DFT-r2SCAN predicts that YIrPdSi2 in I-4m2 has an electric field gradient V_zz at Y of -1.49 ×10²¹ V/m², a η_Q(Y) of 0.00, an electric field gradient V_zz at Pd of 1.94 ×10²¹ V/m², a η_Q(Pd) of 0.00, a modulus of the palladium nuclear quadrupole coupling e²Qq/h of 30.9 MHz and a highest zero-field quadrupole resonance frequency of the Pd nuclei of 9.28 MHz. r2SCAN with spin–orbit coupling gives Li2Ti2(PO4)3 in Pbcn a μ₀M_spin of 0.05 T. r2SCAN+rVV10 gives PaPuCl5 in P21/m a magnetic moment at the Pa site of 1.51 Bohr magnetons and a magnetic moment at the Pu site of 5.14 Bohr magnetons. DFT-r2SCAN predicts that Y2NiZn in P21/m has a plasma frequency of 3.0 eV, a root-mean-square Fermi velocity of 0.29 ×10⁶ m/s, a logarithmic average phonon frequency ω_log of 11 meV, an Allen–Dynes root-mean-square phonon frequency ω_2 of 14 meV, a product λ⟨ω²⟩ of electron-phonon coupling strength and mean-square phonon energy of 100 meV² and a phonon energy at which the cumulative electron-phonon coupling λ(ω) reaches half its total of 12 meV. r2SCAN+rVV10 predicts that ReO2Cl3 in Pnnm has a Re–O nearest-neighbor distance of 1.68 angstrom and a Re–Cl nearest-neighbor distance of 2.27 angstrom. PET-OMAD-S+D3(BJ) (machine-learned potential) gives the point defect Sb_Si in SrAg2SiTe4 in I222 (substitution level 1/4) a substitution energy of 1.00 eV. DFT-r2SCAN predicts that Ta3Nb3Ir2 in Pmm2 has a Ta 5d orbital occupancy per atom of 4.0, a tantalum 5d band centre (filled states only, Fermi level at zero) of -2.56 eV, a Nb 4d orbital occupancy per atom of 4.2, a niobium 4d band centre (filled states only, Fermi level at zero) of -2.54 eV, an Ir 5d orbital occupancy per atom of 7.8 and an iridium 5d band centre (filled states only, Fermi level at zero) of -3.68 eV. DFT-r2SCAN predicts that La3RhIrPdSn3 in P-6 has a Sn 5p PDOS at E_F (states/eV/Sn atom) of 0.50. DFT-r2SCAN gives Ca3TeO6 in R-3 (remark: without LO-TO splitting) a highest optical phonon frequency at Γ of 716 cm^-1. r2SCAN+rVV10 gives AgAuN4Te2 in P-1 a V/N of 25.5 Å^3/atom. DFT-r2SCAN gives Nb2PtAu in I4/mmm a nearest-neighbour spacing d(Nb–Nb) of 2.83 angstrom and a Pt–Au nearest-neighbor distance of 2.83 angstrom. r2SCAN with spin–orbit coupling gives conduction electrons in PaOBr3 in C2/m (remark: The electrons are so heavy that they may hop rather than move in bands, which the calculation assumes) a thermopower at 600 K for a doping level of 1e+18 cm⁻³ of -834 μV/K, a thermopower at 600 K for a doping level of 1e+19 cm⁻³ of -636 μV/K, a thermopower at 600 K for a doping level of 1e+20 cm⁻³ of -437 μV/K and a thermopower at 600 K for a doping level of 1e+21 cm⁻³ of -234 μV/K. DFT-r2SCAN predicts that Na2ReN3 in Cmc21 has a formation energy of -0.41 eV/atom. DFT-r2SCAN gives Ba3Ca2 in Cmcm a logarithmic volume derivative of the magnetic moment of -0.10 and a bulk modulus (K) of 10.7 GPa. DFT-r2SCAN gives HfZrTi in P63/mmc an absorptive part of the interband relative permittivity at 3 eV of 18 and an absorptive part of the interband relative permittivity at 5 eV of 8.9. r2SCAN+U predicts that orthorhombic Ni3(AsO4)2 has an As–O nearest-neighbor distance of 1.69 angstrom and a Ni–O nearest-neighbor distance of 2.01 angstrom. When K2CO3 (phase not stated) is measured, the refractive index is 1.531 (anisotropic crystal). r2SCAN shifted to the HSE06 gap gives K2CO3 in P63/mmc an ordinary refractive index at 589 nm of 1.56 and a refractive index along the c axis at 589 nm of 1.45. DFT-r2SCAN predicts that Pd6Cu3Ag2 in R-3m has an electric field gradient V_zz at Ag of -2.36 ×10²¹ V/m² and a η_Q(Ag) of 0.00. r2SCAN, against HSE06's band edges gives the point defect C_i in Zr3TiO8 in I-42m a donor depth below E_c of 1.68 eV and an ionization energy of the deepest defect level, measured from the nearer band edge of 2.14 eV. DFT-r2SCAN predicts that Hf4CN3 in Pm-3m has a formation energy of -1.76 eV/atom. DFT-HSE06 predicts that HoSBr in Pmmn (remark: 4f levels left out) has a computed min. direct gap of 3.77 eV and a bandgap calculated with spin–orbit coupling (SOC) of 3.69 eV. r2SCAN+U gives TbFe3(BO3)4 in P3121 a Tb 5d orbital occupancy per atom of 1.1, an occupied Tb 5d band center relative to the valence band maximum of -3.40 eV, a Fe 3d orbital occupancy per atom of 5.6, an occupied Fe 3d band center relative to the valence band maximum of -5.83 eV, a B 2p orbital occupancy per atom of 1.0 and an occupied B 2p band center relative to the valence band maximum of -4.80 eV. DFT-r2SCAN predicts that Fe2CrSe4 in Cm has an effective mass of electrons along the crystallographic b axis of 2.3 m0, a m_e* at 6° from a of 3.4 m0 and an electron mass 6° off the ab-plane normal of 5.3 m0. In the lab, LiSrAlF6 (P-31c) shows a refractive index of 1.41 (single crystal, Ce-doped laser host). DFT-r2SCAN gives colquiriite-type LiSrAlF6 a high-frequency dielectric constant of 1.97, an ε_ionic of 4.69, an index of refraction (n) of 1.40, a Δn of 0.008, a sub-gap reflectivity R of 0.028 and an electronic part of the polarisability (α_el) of 6.64 Å³ per formula unit. DFT-r2SCAN gives MgNb3O8 in Cm a formation energy of -2.89 eV/atom. Experimentally, undoped Bi2Te2Se (R-3m) has a band gap of 0.3 eV. DFT (LDA) predicts that the point defect As_Bi in tetradymite-type Bi2Te2Se (substitution level 1/14) has a computed widest gap in the density of states around E_F of 0.266 eV and a computed energy gap between occupied and unoccupied states of 0.266 eV. DFT-r2SCAN gives 193Ir Mössbauer spectroscopy of Mg6IrIn2 in P-62m an isomer shift at Ir nuclei with respect to a metallic Ir absorber of 0.02 mm/s. r2SCAN+rVV10 predicts that Tl2AgCuS2 in Ibam has an E above hull of 31 meV/atom, a cohesive energy of 3.32 eV/atom, a calculated density of 8.18 g/cm3 and a heat of formation with spin-orbit effects included of -0.247 eV/atom. DFT-HSE06 predicts that BeCuAgSnTe4 in I-4 has a maximum zone-centre phonon frequency ω_max of the modelled cell of 455.8 cm^-1 and an energy relative to the composition-weighted average of BeCu2SnTe4 and BeAg2SnTe4 in their I-42m forms of 4.412 meV/atom. DFT-r2SCAN predicts that PdAu3Zn in P-1 has an average Bader volume of Pd of 15.8 Å³, an average Bader volume of Au of 18.1 Å³ and an average Bader volume of Zn of 11.3 Å³. DFT-r2SCAN gives the (101) surface of ZnNi2O4 in I41/a (ending in half a plane of Ni over Zn) a WF of 4.29 eV. r2SCAN+rVV10 predicts that Ag2TcBr4F2 in P-1 has a V/N of 21.7 Å^3/atom.